Q: What does PET-MAD-S 1.6 (machine-learned potential) give for ordered Sc0.6In0.4N (#139)?
A: The volume of the unit cell (20 atoms) is 236.1 Å³ and the volume per atom is 11.81 Å³.

Q: What does HSEsol give for InAlP2 (I-42d)?
A: The unit cell volume is 359.0 Å³ and the number of formula units Z is 4.

Task: estimate the HISS+SOC result for Ba2HgO2Br2 (#12).
Answer: cell volume V (14 atoms) 368.8 Å³ and volume per atom 26.35 Å³

Task: estimate the PET-OMAD-S (machine-learned potential) result for SbBN2 (#156).
Answer: unit-cell volume 42.49 Å³ and number of atoms in the cell 4

Task: estimate the MS-PBEl result for the lithium cadmium titanium oxide Li2CdTiO4 (#82).
Answer: volume of the conventional unit cell 201.5 Å³ and number of formula units Z 2

Q: What does r2SCAN give for V7Fe17Ga4Al4 intermetallic (#123)?
A: The cell volume (Z = 1) is 371.2 Å³ and the volume per atom is 11.60 Å³.

Task: estimate the r²SCAN+D3(BJ) result for C4H10N12O8 (#15).
Answer: cell volume V 1336 Å³ and number of formula units Z 4

Task: estimate the r²SCAN+rVV10 result for Zn2SI2 (#164).
Answer: cell volume V 289.2 Å³ and number of formula units Z 2